DFT results

According to r²SCAN, the Ti-In compound Ti5In6 in Immm has an elastic modulus c44 of 55.7 GPa, an elastic modulus c55 of 41.2 GPa and an elastic modulus c66 of 58.6 GPa.
According to r²SCAN, the yttrium nickel boride YNi2B6 in Immm has an elastic modulus c44 of 129 GPa, an elastic modulus c55 of 117 GPa and an elastic modulus c66 of 127 GPa.